DFT results

r2SCAN+rVV10 gives Li2NpTe3 in C2/m a heat of formation of -1.1 eV per atom. r²SCAN predicts that V4GeC2 in Cmcm has a heat of formation of -0.5 eV per atom. r2SCAN+rVV10 gives C8H14ClNO in P21 a heat of formation of -0.3 eV per atom. r²SCAN predicts that IrAgNi2Al4 in I4mm has a heat of formation of -0.5 eV per atom.